DFT results

r²SCAN run on Pd12Au3Ga in P4/mmm finished: E above hull = 9 meV per atom, cohesive energy per atom = 4.06 eV atom⁻¹, N(EF) = 1.02 per eV per atom, band-structure Sommerfeld coefficient γ_band = 38.2 mJ/(mol K²), volumetric mass density = 13.13 g/cm^3, formation energy with SOC = -0.170 eV atom⁻¹
r2SCAN+rVV10 run on amorphous Hf57Mg43 oxide (remark: a learned potential made the glass) finished: vibrational entropy at 300 K = 2.29 k_B per atom, ZPE = 68.9 meV per atom
r²SCAN run on monoclinic Fe2ZrLaGe2C in Cm finished: E above hull = 188 meV per atom, cohesive energy per atom = 5.35 eV atom⁻¹, N(EF) = 0.39 per eV per atom, band-structure Sommerfeld coefficient γ_band = 6.44 mJ/(mol K²), volumetric mass density = 7.06 g/cm^3
r²SCAN run on La2Ga3Al in Fmmm finished: E above hull = 2 meV per atom, cohesive energy per atom = 4.08 eV atom⁻¹, N(EF) = 0.48 per eV per atom, band-structure Sommerfeld coefficient γ_band = 6.84 mJ/(mol K²), volumetric mass density = 5.85 g/cm^3
PBEsol+DMFT run on monoclinic MoZrTi2S8 in P2/m, lattice fixed to that of Ti2ZrMoSe8 finished: electronic specific heat coefficient = 41.12 mJ/(mol K²)
r²SCAN run on tetragonal GaPt4Pd4 in I4/mmm finished: E above hull = 2 meV per atom, cohesive energy per atom = 4.90 eV atom⁻¹, N(EF) = 1.03 per eV per atom, band-structure Sommerfeld coefficient γ_band = 21.78 mJ/(mol K²), volumetric mass density = 15.81 g/cm^3, formation energy with SOC = -0.238 eV atom⁻¹
r2SCAN+rVV10 run on monoclinic SbAs2 in C2/m finished: E above hull = 43 meV per atom, cohesive energy per atom = 2.94 eV atom⁻¹, N(EF) = 0.07 per eV per atom, band-structure Sommerfeld coefficient γ_band = 0.48 mJ/(mol K²), volumetric mass density = 6.03 g/cm^3, formation energy with SOC = 0.036 eV atom⁻¹
r²SCAN run on BaCu2Al5 in Immm finished: E above hull = 0.0 meV per atom, cohesive energy per atom = 3.77 eV atom⁻¹, N(EF) = 0.24 per eV per atom, band-structure Sommerfeld coefficient γ_band = 4.56 mJ/(mol K²), volumetric mass density = 4.43 g/cm^3
PBEsol+DMFT run on cubic Al3Ru in Pm-3n finished: electronic specific heat coefficient = 3.572 mJ/(mol K²)
r²SCAN run on tetragonal Bi4Pd15Fe in P4/mmm finished: E above hull = 20 meV per atom, cohesive energy per atom = 3.97 eV atom⁻¹, N(EF) = 0.54 per eV per atom, band-structure Sommerfeld coefficient γ_band = 25.6 mJ/(mol K²), volumetric mass density = 12.39 g/cm^3, formation energy with SOC = -0.161 eV atom⁻¹
r²SCAN run on hexagonal Ni7P4 in P-6m2 finished: E above hull = 95 meV per atom, cohesive energy per atom = 4.62 eV atom⁻¹, N(EF) = 0.66 per eV per atom, band-structure Sommerfeld coefficient γ_band = 17.2 mJ/(mol K²), volumetric mass density = 7.12 g/cm^3
r²SCAN run on monoclinic ordered FeTe1.5Se0.5 in Pm finished: E above hull = 85 meV per atom, cohesive energy per atom = 3.21 eV atom⁻¹, N(EF) = 0.30 per eV per atom, band-structure Sommerfeld coefficient γ_band = 2.16 mJ/(mol K²), volumetric mass density = 6.67 g/cm^3, formation energy with SOC = -0.093 eV atom⁻¹
r²SCAN run on hexagonal WCaB4 in P6/mmm finished: E above hull = 83 meV per atom, cohesive energy per atom = 6.15 eV atom⁻¹, N(EF) = 0.17 per eV per atom, band-structure Sommerfeld coefficient γ_band = 2.40 mJ/(mol K²), volumetric mass density = 7.41 g/cm^3, formation energy with SOC = -0.335 eV atom⁻¹
r²SCAN run on monoclinic InZn2Y8 in C2/m finished: E above hull = 47 meV per atom, cohesive energy per atom = 3.72 eV atom⁻¹, N(EF) = 0.81 per eV per atom, band-structure Sommerfeld coefficient γ_band = 20.9 mJ/(mol K²), volumetric mass density = 5.17 g/cm^3
PBEsol+DMFT run on cubic Ni3MgS4 in P-43m finished: electronic specific heat coefficient = 22.744 mJ/(mol K²)
r2SCAN+U+rVV10 run on Cs3Mo2Cl9 in P63/mmc finished: isochoric molar heat capacity at 50 K = 146 J/(mol K), isochoric molar heat capacity at 100 K = 241 J/(mol K), isochoric molar heat capacity at 200 K = 309 J/(mol K), isochoric molar heat capacity at 298 K = 330 J/(mol K), isochoric molar heat capacity at 600 K = 344 J/(mol K), isochoric molar heat capacity at 1000 K = 347 J/(mol K)